HISS gives Ba$_2$Mg$_6$In(1 0 0) surface [C2/m] (5.3 Å thick layer) a work function of 2.70 eV.

r2SCAN meta-GGA predicts that the (113) surface of Li2NiSi [P42/mmc] (no spin) has a work function of 3.11 eV.